Computed values

YPSe₃S (P1̄, triclinic), selenium monovacancy, site 2i at 0.12 0.53 0.77 / r2SCAN+rVV10 with HSE06 band edges (remark: further charges may be stable) / full width at half maximum of the emission band at 300 K for electron capture at charge +1: 0.46 eV
Zn₂P₂S₆ (C2/m, monoclinic), arsenic incorporated on the sulfur sublattice, site 8j at 0.25 0.33 0.25 / r2SCAN+rVV10 with HSE06 band edges (remark: further charges may be stable) / full width at half maximum of the emission band at 300 K for electron capture at charge 0: 0.38 eV
CsNiCl3-type CdCsBr₃, native cesium interstitial / r2SCAN+rVV10 with HSE06 band edges (remark: further charges may be stable) / emission FWHM at 300 K for hole capture in charge state 0: 0.59 eV
SiSe₂ (I4̄2d, tetragonal), phosphorus incorporated on the silicon sublattice / r2SCAN+rVV10 with HSE06 band edges (remark: further charges may be stable) / emission FWHM at 300 K for hole capture in charge state 0: 0.47 eV
chalcopyrite MgSiP₂, native silicon interstitial / r2SCAN with HSE06 band edges (remark: further charges may be stable) / full width at half maximum of the emission band at 300 K for electron capture at charge +2: 0.43 eV
TiBa₂S₄ (P2₁/m, monoclinic), chromium incorporated on the titanium sublattice / r2SCAN+rVV10 with HSE06 band edges / emission FWHM at 300 K for hole capture in charge state -1: 0.43 eV
ZnS (P3m1, trigonal), native sulfur interstitial / r2SCAN with HSE06 band edges / emission FWHM at 300 K for hole capture in charge state -2: 0.55 eV
CuBi₂KS₄ (Cmc2₁, orthorhombic), potassium-on-bismuth antisite, site 4a at 0 0.38 0.83 / r2SCAN with HSE06 band edges (remark: further charges may be stable) / full width at half maximum of the emission band at 300 K for electron capture at charge -1: 0.33 eV
Pt₃Rb₂S₄ (Fmmm, orthorhombic), sulfur monovacancy / r2SCAN+rVV10 with HSE06 band edges / full width at half maximum of the emission band at 300 K for electron capture at charge +1: 0.23 eV
BaOHBr (Pnma, orthorhombic), nitrogen incorporated on the oxygen sublattice / r2SCAN with HSE06 band edges / emission FWHM at 300 K for hole capture in charge state -1: 0.58 eV
wurtzite GaN (P63mc), La on Ga's site / DD-RSH-CAM / full width at half maximum of the emission band at 300 K for electron capture at charge +1: 0.51 eV
Al₂SrSb₂O₇ (R32, rhombohedral), antimony-on-aluminum antisite / r2SCAN with HSE06 band edges (remark: further charges may be stable) / full width at half maximum of the emission band at 300 K for electron capture at charge +1: 0.68 eV
Cd₄Te₃Se (P4̄3m, cubic), native tellurium interstitial / r2SCAN+rVV10 with HSE06 band edges / full width at half maximum of the emission band at 300 K for electron capture at charge +1: 0.28 eV
AlYTeO₆ (P3̄1c, trigonal), yttrium monovacancy / r2SCAN with HSE06 band edges / full width at half maximum of the emission band at 300 K for electron capture at charge -2: 0.77 eV
Ga2O3 (Pbcn), C on O's site, site 8d at 0.15 0.39 0.4 / r2SCAN with HSE06 band edges (remark: further charges may be stable) / emission FWHM at 300 K for hole capture in charge state 0: 0.67 eV
Ca3N2 (R-3c), Si on N's site / r2SCAN with HSE06 band edges / emission FWHM at 300 K for hole capture in charge state -1: 0.37 eV
α-LaB₃O₆, carbon incorporated on the oxygen sublattice, site 8f at 0.1 0.31 0.99 / r2SCAN with HSE06 band edges / emission FWHM at 300 K for hole capture in charge state -2: 0.84 eV
Mg2CdZnO4 (I-42m), Li on Cd's site / r2SCAN with HSE06 band edges (remark: further charges may be stable) / full width at half maximum of the emission band at 300 K for electron capture at charge 0: 0.57 eV
defect chalcopyrite Al₂HgSe₄ (I4̄, tetragonal), lithium incorporated on the mercury sublattice / r2SCAN with HSE06 band edges (remark: further charges may be stable) / full width at half maximum of the emission band at 300 K for electron capture at charge 0: 0.43 eV
RuSbS (P21/c), S vacancy / r2SCAN with HSE06 band edges / emission FWHM at 300 K for hole capture in charge state -2: 0.20 eV
Al₂SrS₄ (Fddd, orthorhombic), fluorine incorporated on the sulfur sublattice, site 32h at 0.01 0.35 0.5 / r2SCAN with HSE06 band edges / emission FWHM at 300 K for hole capture in charge state -1: 0.71 eV
dolomite-type CaSnB₂O₆, tin-on-calcium antisite / r2SCAN with HSE06 band edges (remark: further charges may be stable) / full width at half maximum of the emission band at 300 K for electron capture at charge +1: 0.71 eV
TiMgLa₂O₆ (P2₁/c, monoclinic), fluorine incorporated on the oxygen sublattice, site 4e at 0.33 0.22 0.04 / r2SCAN with HSE06 band edges (remark: further charges may be stable) / emission FWHM at 300 K for hole capture in charge state 0: 0.65 eV
cubic W₂HfO₈, niobium incorporated on the hafnium sublattice / r2SCAN with HSE06 band edges (remark: further charges may be stable) / emission FWHM at 300 K for hole capture in charge state 0: 0.63 eV